Computed values

compound  symmetry  theory  result
indium antimonide  #59  PET-OMAD-S (machine-learned potential)  volume of the conventional unit cell (Z = 2) 106.5 Å³; volume per atom 26.64 Å³
Ag<sub>9</sub>Ba<sub>10</sub>Te<sub>15</sub>  #8  DFT (r2SCAN)  volume of the conventional unit cell (Z = 2) 2435 Å³
rock-salt strontium selenide  #225  DFT (LDA)  unit cell volume 230.9 Å³; number of formula units Z 4
CaGaSr  #62  DFT (r2SCAN)  unit cell volume 397.8 Å³; number of atoms in the cell 12; volume per atom 33.15 Å³
O<sub>5</sub>TaV  #107  DFT-PBE  cell volume 240.7 Å³; number of atoms in the cell 14; volume per atom 17.19 Å³
Au<sub>3</sub>Rh  #221  hybrid DFT (HSE06)  unit-cell volume 66.04 Å³; number of formula units Z 1; volume per atom 16.51 Å³
Co<sub>2</sub>P<sub>2</sub>SSe  #4  PET-OMat-S+D3(BJ) (machine-learned potential)  cell volume V (12 atoms) 161.0 Å³
AlGaInSb<sub>4</sub>Y  #6  DFT-PBEsol  unit cell volume (8 atoms) 264.7 Å³; volume per atom 33.08 Å³
SnO2  P6422  rigid-ion Morse (force field)  unit cell volume 216.3 Å³; number of formula units Z 3
NbW  Pm-3m  DFT-PBE  volume of the unit cell 33.99 Å³; number of atoms in the cell 2
In<sub>2</sub>Ir  #140  optB88-vdW  unit cell volume (Z = 4) 249.3 Å³; volume per atom 20.78 Å³
Sc2O3  P-4m2  PET-OMat-S (machine-learned potential)  unit cell volume (5 atoms) 65.33 Å³
Ga<sub>5</sub>In<sub>3</sub>N<sub>8</sub>  #6  PET-OMat-S (machine-learned potential)  conventional cell volume 212.1 Å³; number of formula units Z 1
ordered PdIn<sub>0.5</sub>Ga<sub>0.5</sub>  #123  DFT (r2SCAN)  unit cell volume 64.00 Å³; number of atoms in the cell 4; volume per atom 16.00 Å³
CuAlGaS3Br  Cm  PBEsol+U  cell volume V (Z = 2) 294.9 Å³
BaSr7Mn2Ti6O24  Amm2  r2SCAN+U  unit cell volume (80 atoms) 945.6 Å³
Cd<sub>2</sub>P<sub>2</sub>O<sub>7</sub>·2H<sub>2</sub>O  #2  DFT (r2SCAN)  cell volume V 358.7 Å³; number of atoms in the cell 34
wurtzstannite copper zinc silicon selenide  -  r2SCAN+rVV10  conventional cell volume (16 atoms) 333.4 Å³
LiAgCrO4  I-4  PET-MAD-S 1.6 (machine-learned potential)  volume of the conventional unit cell 205.9 Å³; number of formula units Z 2
Al<sub>4</sub>Co<sub>6</sub>NbTa  #139  DFT-PBEsol  cell volume 289.0 Å³; number of formula units Z 2
Zr7In3N2  Cmmm  DFT-PBEsol  cell volume (24 atoms) 444.0 Å³
Na2Sc(CO3)(PO4)  P21/m  DFT (r2SCAN)  volume of the conventional unit cell 314.4 Å³; number of formula units Z 2
Cs  Im-3m  r2SCAN+rVV10  cell volume 234.2 Å³; number of atoms in the cell 2
niobium disilicide  #63  PET-OMat-S (machine-learned potential)  unit cell volume (12 atoms) 181.3 Å³